crystal	symmetry	functional	remark	result
Ba2CeSbO6	No. 12	r2SCAN+U	-	magnetisation μ_0M 0.073 T
AgAlSeS	No. 9	r2SCAN meta-GGA	-	ε_inf 5.68; phonon contribution to the static permittivity 2.42; refractive index 2.38; n_max − n_min 0.083; R (below E_g) 0.167; electronic part of the polarisability (α_el) 13.3 Å³ per formula unit
Mg6ZnIn2	P-62m	PET-OMat-S (machine-learned potential)	-	G_VRH 21.10 GPa; Young's modulus E in the Hill approximation 54.46 GPa; c11 80.89 GPa; c12 32.42 GPa; c13 23.95 GPa; c33 70.08 GPa
CuCl(110) grown on Cu2GeSe3(010)	-	r2SCAN+rVV10	-	W_sep 0.644 J/m²; shortest nearest-neighbor distance across the interface 2.31 Å; dipole potential step across the interface -0.244 eV
BeMnTe2	No. 122	r2SCAN meta-GGA	-	computed direct band gap 2.256 eV
KB2AsO6	No. 148	SevenNet-0 (machine-learned potential)	-	G_VRH 37.96 GPa; Young's modulus E in the Hill approximation 93.94 GPa; c11 205.0 GPa; c12 28.04 GPa; c13 28.08 GPa; c33 55.12 GPa
a-(Ge0.45Ti0.4Si0.15)O2	-	r2SCAN+rVV10	a learned potential made the glass	dens. 3.556 g/cm³; elastic modulus 65.542 GPa; average coordination number of the cations 4.490; mean bond length 1.789 Å; energy of formation from the elements -2.510 eV per atom
Cs3As2S4	No. 15	r2SCAN+rVV10	-	cesium 5p occupation number per atom 6.0; centre of gravity of the occupied Cs 5p states with respect to the Fermi energy -8.41 eV; arsenic 4s occupation number per atom 1.7; centre of gravity of the occupied As 4s states with respect to the Fermi energy -11.06 eV; arsenic 4p occupation number per atom 3.0; sulfur 3p occupation number per atom 4.8
NaPt5Be4	No. 123	r2SCAN meta-GGA	-	computed energy band gap 0.0 eV
CsLuCdTe3	No. 63	r2SCAN+rVV10	-	VB1–VB2 splitting 0.05 eV
Sc2C(0001) grown on RbLuO2(0001)	-	r2SCAN+rVV10	this method failed a lab check: work of separation	W_sep 0.260 J/m²
LaCoNiSi2	No. 119	r2SCAN meta-GGA	-	magnetisation μ_0M 0.22 T; DOS spin polarization at E_F 4 %